Simulation summary

Crystal	Symmetry	Case	Method	Remark	Result
BaAgSF	P4/nmm	n-type conduction	r2SCAN+SOC	-	peak relaxation-time-normalized power factor at 300 K 2.6 ×10¹⁰ W/(m K² s); peak relaxation-time-normalized power factor at 600 K 6.7 ×10¹⁰ W/(m K² s); peak relaxation-time-normalized power factor at 900 K 11 ×10¹⁰ W/(m K² s)
beta-SnS	Cmcm	n-type conduction	r2SCAN+SOC	The undoped crystal's own electrons and holes change the coefficient by 10 μV/K or more up to 10¹⁸ per cm³ at 600 K and up to 10¹⁹ at 900 K, and the second set's often at heavier doping and lower temperature too. Those values, of which some even have their sign reversed, hang on the gap, and on giving electrons and holes the same relaxation time. r2SCAN usually makes a gap too narrow. HSE06 gives these bands a gap of 0.55 eV	Seebeck coefficient at 900 K and a carrier concentration of 1e+18 cm⁻³ 21 uV/K; Seebeck coefficient at 900 K and a carrier concentration of 1e+19 cm⁻³ -200 uV/K; Seebeck coefficient at 900 K and a carrier concentration of 1e+20 cm⁻³ -152 uV/K
ZnNiSnO(PO4)2	Pnma	-	r2SCAN+U	-	mean atomic volume 12.3 Å³ per atom
FeCoRh4Ga2	P4/mmm	-	r²SCAN	-	mean Fe Bader volume 9.8 Å^3; mean Co Bader volume 10.4 Å^3; mean Rh Bader volume 16.0 Å^3; mean Ga Bader volume 10.8 Å^3